DFT results

[GGA-PBEsol] Nb2VMoCr8 in P-4m2: volume of the conventional unit cell = 155.5 Å³, number of atoms in the cell = 12